DFT results

With AMSET without the carriers' screening of phonons (r2SCAN's bands fitted to HSE06's, with spin-orbit coupling), we obtain for InGa3Se4 [P63mc] a mobility of electrons at 900 K by AMSET of 79 cm²/(V s), a peak power factor with electrons at 900 K by AMSET of 13.7 μW/(cm K²), a Seebeck coefficient with 10¹⁹ electrons per cm³ at 900 K by AMSET of -253 μV/K, a peak figure of merit with electrons at 900 K for an assumed lattice of 0.47, a mobility of electrons at 900 K by AMSET along the second-best axis of 91 cm²/(V s) and a rate at which polar phonons scatter electrons in the pure crystal at 900 K of 89.1 per ps.
With AMSET without the carriers' screening of phonons (r2SCAN's bands fitted to HSE06's, with spin-orbit coupling), we obtain for spinel Mg2GeO4 a mobility of electrons at 900 K by AMSET of 14 cm²/(V s), a peak power factor with electrons at 900 K by AMSET of 2.4 μW/(cm K²), a Seebeck coefficient with 10¹⁹ electrons per cm³ at 900 K by AMSET of -279 μV/K, a peak figure of merit with electrons at 900 K for an assumed lattice of 0.18, a mobility of electrons at 900 K by AMSET along the second-best axis of 14 cm²/(V s) and a rate at which polar phonons scatter electrons in the pure crystal at 900 K of 335.1 per ps.